Computed values

We ran r2SCAN on F₅RaYb [C2/c] (remark: One compound that might be among its lowest competing phases, Ra4Yb3F17 (structure by analogy, space group P1, with 48 atoms in its primitive cell), went uncalculated, so the energy above the hull may be too low) and found that its energy above hull is 10 meV/atom. We ran PBEsol on BaNbO₆ScSr [R3] and found that its volume is 13.4 Å³/atom. We ran r2SCAN on WNi9Al2 [P4/mmm] and found that its interband ε2 (3 eV) is 18 and its interband ε2 (5 eV) is 6.8. When the (010) facet of AgInSe₃Zn [Cm] is calculated with r2SCAN, the surface ionization energy is 5.74 eV.